Calculated properties

Crystal & Space group & Method & Remark & Result \\
\hline
YCuCdTe3 & R3m & r2SCAN+rVV10 & - & magnetic moment 0.00 μB per formula unit \\
LaYO$_2$Te & No. 107 & DFT-r2SCAN & - & total magnetization per formula unit 0.00 Bohr magnetons \\
TlI$_2$ & No. 14 & r2SCAN+rVV10 & - & magnetic moment 0.00 μB per formula unit \\
Ag$_2$RuBr$_6$ & No. 148 & HSE06+D3(BJ) & - & total magnetization per formula unit 2.00 Bohr magnetons \\
AlNb7V7AsO32 & P1 & r2SCAN+U & the magnetic order is undecided & total magnetic moment 2.00 μB per formula unit \\
PdNi & No. 156 & WC & another spin order may be lower & total magnetic moment per formula unit 1.01 μB \\
TlFeO2 & #186 & DFT-r2SCAN & - & total magnetization per formula unit 0.00 Bohr magnetons \\
Sc4In2O9 & P-3c1 & DFT-HSE06 & - & magnetic moment 0.00 μB per formula unit \\